Simulation summary

r²SCAN+rVV10 run on Fr2ZrS3 (space group Cmcm) finished: mean Bader charge (Fr) = 0.82 e, mean Bader charge (Zr) = 2.11 e, mean Bader charge (S) = -1.25 e
r2SCAN run on Ga6FeY4Ge6 (space group Im-3m) finished: mean Bader charge (Y) = 1.60 e, mean Bader charge (Fe) = 0.14 e, mean Bader charge (Ga) = -0.32 e, mean Bader charge (Ge) = -0.77 e
r2SCAN run on Zn5AuNi4 (space group P4/mmm) finished: mean Bader charge (Ni) = -0.24 e, mean Bader charge (Au) = -0.44 e, mean Bader charge (Zn) = 0.28 e
r2SCAN run on fcc NpH2 finished: mean Bader charge (Np) = 1.47 e, mean Bader charge (H) = -0.74 e
r2SCAN run on HfPdPtAu (space group I-4m2) finished: mean Bader charge (Hf) = 1.92 e, mean Bader charge (Pd) = -0.41 e, mean Bader charge (Pt) = -0.88 e, mean Bader charge (Au) = -0.64 e
r2SCAN run on AlZn6Mn2 (space group Fmmm) finished: mean Bader charge (Mn) = 0.21 e, mean Bader charge (Zn) = -0.21 e, mean Bader charge (Al) = 0.81 e
r2SCAN run on D019 Co3W finished: mean Bader charge (W) = 0.71 e, mean Bader charge (Co) = -0.24 e
r²SCAN+rVV10 run on W3Te4 (space group R-3) finished: mean Bader charge (W) = 0.59 e, mean Bader charge (Te) = -0.44 e